| formula | space group | method | optical absorption edge at 1 μm⁻¹ (direct transitions only) [eV] | theoretical absorption onset energy minus bandgap [eV] | optical absorption edge at 10 μm⁻¹ (direct transitions only) [eV] | α_direct at λ = 589 nm [per μm] | theoretical maximum power conversion efficiency of a 0.5 μm thick solar cell from direct absorption [%] |
|---|---|---|---|---|---|---|---|
| rhombohedral Br₈Ca₃Ge | R-3m, rhombohedral | r2SCAN+rVV10 shifted to the HSE06 gap | 4.36 | 0.31 | 4.42 | 0.00 | 0.0 |
| Rb6Si2O7 | P21/c | r2SCAN shifted to the HSE06 gap | 5.94 | 1.11 | 6.51 | 0.00 | 0.0 |